Computed values

## Ni4SiB (space group Pnma)
r2SCAN results
cell volume: 232.8 Å³
number of formula units Z: 4

## LaAsTe (space group Pnma)
PET-MAD-S 1.6 (machine-learned potential) results
unit cell volume: 354.2 Å³
number of atoms in the cell: 12

## InGa2As3 (space group P63mc)
PBEsol results
cell volume V (Z = 2): 293.6 Å³

## TiSiO4 (space group P63mc)
PBEsol results
unit-cell volume: 247.2 Å³
number of formula units Z: 2
volume per atom: 20.60 Å³

## Bi2CuU (space group P4/nmm)
PET-OMat-S (machine-learned potential) results
remark: not the ground state
unit cell volume: 198.0 Å³
number of atoms in the cell: 8

## PbZrB2O6 (space group R-3)
r2SCAN results
volume of the unit cell (hexagonal axes): 372.3 Å³
number of formula units Z: 3

## Au2TeSe (space group Cmc21)
HSE06 results
remark: doubtful: it relaxed to a cell whose proportions differ from the given one's by over 8%
cell volume: 415.3 Å³
number of formula units Z: 4

## TaTiSiGe (space group Pmmm)
PET-OMat-S (machine-learned potential) results
cell volume: 127.7 Å³
number of atoms in the cell: 8

## Cs3CoFeO5 (space group Pc)
r²SCAN+rVV10 results
volume of the conventional unit cell: 393.6 Å³
number of atoms in the cell: 20

## Al9Ni4Y11 (space group Cmmm)
r2SCAN results
volume of the conventional unit cell: 1036 Å³
number of formula units Z: 2

## GaCu2Ba3 (space group P-3m1)
r2SCAN results
volume of the unit cell: 451.8 Å³
number of atoms in the cell: 12

## Mn7Pb2O9 (space group Amm2)
r²SCAN+U results
volume of the conventional unit cell (36 atoms): 549.0 Å³

## CdHCl3 (space group P21)
r²SCAN+rVV10 results
volume of the conventional unit cell (Z = 2): 226.7 Å³

## zincblende GaP
GFN1-xTB (tight binding) results
volume of the unit cell (8 atoms): 180.3 Å³

## Ti4CuAl (space group P4/mmm)
r2SCAN results
unit cell volume: 95.70 Å³
number of atoms in the cell: 6
volume per atom: 15.95 Å³

## β-Ti
r2SCAN results
unit-cell volume (2 atoms): 34.48 Å³

## Ga3Pd2 (space group P-3m1)
r2SCAN results
conventional cell volume: 81.03 Å³
number of atoms in the cell: 5

## Sr2AsCl (space group R-3m)
LDA results
unit cell volume (hexagonal axes): 345.1 Å³
number of atoms in the cell: 12
volume per atom: 28.76 Å³

## FeHfSb (space group F-43m)
r2SCAN results
conventional cell volume (12 atoms): 229.6 Å³

## CuAg3I4 (space group P-43m)
PBE results
unit cell volume (Z = 1): 273.1 Å³

## SnCa3 (space group Pm-3m)
r2SCAN results
volume of the unit cell: 125.0 Å³
number of atoms in the cell: 4

## langasite-type Ca3Ga3Si2TaO14
PBEsol results
unit cell volume (23 atoms): 281.5 Å³

## Al4GaP5 (space group I-4)
GFN1-xTB (tight binding) results
cell volume V: 432.5 Å³
number of atoms in the cell: 20

## HgPb2O2Cl2 (space group C2/m)
HSE06 results
cell volume: 321.6 Å³
number of formula units Z: 2

## InCu4Sc (space group F-43m)
SevenNet-0 (machine-learned potential) results
volume of the unit cell: 355.4 Å³
number of atoms in the cell: 24

## Pb5SSe4 (space group C2/m)
LDA results
conventional cell volume: 530.5 Å³
number of atoms in the cell: 20
volume per atom: 26.53 Å³

## Ni5Co2Fe (space group P2/m)
PET-OMat-S (machine-learned potential) results
unit cell volume (8 atoms): 87.22 Å³

## Mg2Ge3S3Se2 (space group R-3m)
PBEsol results
unit cell volume (hexagonal axes, 30 atoms): 591.8 Å³

## Li2SrO2 (space group I41/amd)
PBEsol results
volume of the conventional unit cell (20 atoms): 267.5 Å³
volume per atom: 13.37 Å³

## LiO2 (space group Immm)
r2SCAN results
unit cell volume: 108.4 Å³
number of formula units Z: 4

## BaAl2SiSn (space group P3m1)
LDA results
volume of the conventional unit cell (5 atoms): 128.4 Å³
volume per atom: 25.68 Å³

## Sc4O4IBr3 (space group Cm)
r²SCAN+D3(BJ)-ATM results
cell volume V: 496.6 Å³
number of atoms in the cell: 24